Simulation summary

At the r²SCAN level, BaCa2Ga2Al2 (R-3m, No. 166) shows a density of electronic states at εF of 0.47 per eV per atom.
According to r²SCAN, La2Au4GeBi (P-3m1, No. 164) has a density of electronic states at εF of 0.40 per eV per atom.
According to r²SCAN, Ca3Ni2Cu2As4 (P-3m1, No. 164) has a density of electronic states at εF of 0.36 per eV per atom.
According to r²SCAN, HfZr3P4 (Pm-3m, No. 221) has a density of electronic states at εF of 0.45 per eV per atom.
At the r²SCAN level, NbCo2Ni (R-3m, No. 166) shows a density of electronic states at εF of 0.48 per eV per atom.
According to r²SCAN, Nb3Se5 (P1, No. 1) has a density of electronic states at εF of 0.070 per eV per atom.
At the r2SCAN+rVV10 level, SrCaIrZn (R3m, No. 160) shows a density of electronic states at εF of 0.77 per eV per atom.
At the r²SCAN level, SrCaIr4 (F-43m, No. 216) shows a density of electronic states at εF of 0.61 per eV per atom.
According to r²SCAN, CaY2Au (Cmcm, No. 63) has a density of electronic states at εF of 0.79 per eV per atom.
At the r²SCAN level, V6Mo (R-3, No. 148) shows a density of electronic states at εF of 1.34 per eV per atom.
At the r²SCAN level, Sr2PtSi2 (C2/m) shows a density of electronic states at εF of 0.48 per eV per atom.
At the r²SCAN level, Ca2Cu5Al12 (R-3m, No. 166) shows a density of electronic states at εF of 0.33 per eV per atom.